compound	symmetry	system	theory	ε$_{s}$
tetragonal InPS$_{4}$	I-4	(001) biaxial strain, ε = -2%	PBE	9.1
TlPbBr3	Cmcm	-	r2SCAN+rVV10	19.4